Simulation summary

When Co₂AuZn₃ in Cmmm is calculated with r2SCAN (remark: metallic, and in good metals electrons carry most of the heat), the bulk over shear modulus is 2.63, the longitudinal sound speed is 4.52 km/s, the transverse sound speed is 2.27 km/s, the mean sound speed is 2.55 km/s, the Debye temperature is 320 K and the minimum lattice thermal conductivity is 0.90 W/(m K).